First-principles data

Within r2SCAN+rVV10, the PtSn(10-10)/rhombohedral InSe(0001) interface is found to have a shortest interatomic distance across the interface of 3.04 angstrom and a potential step due to the interface dipole of 0.0912 eV.

Within r2SCAN + spin-orbit coupling, TiFe4Si3 [P4/mmm] (remark: The undoped crystal's own electrons and holes change the coefficient by 10 μV/K or more up to 10¹⁹ per cm³ at 300 K, up to 10²⁰ at 600 K and up to 10²⁰ at 900 K, and the second set's often at heavier doping and lower temperature too. Those values hang on the gap, and on giving electrons and holes the same relaxation time. HSE06 gives these bands a gap of 1.10 eV) is found to have a S_undoped(300 K) of 214 μV/K, a S_undoped(600 K) of 153 μV/K and a S_undoped(900 K) of 129 μV/K.